Calculated properties

Task: estimate the r²SCAN+rVV10 result for cubic CdO2 [#205].
Answer: calculated bandgap 1.9 eV